First-principles data

When La9Mg3Co2 in P-3m1, #164 is calculated with DFT (r2SCAN), the spin polarization ratio at the Fermi level is -3 %. We ran r2SCAN+U on CuMn(PO4)2 in P1, #1 and found that its spin polarization ratio at the Fermi level is -100 %.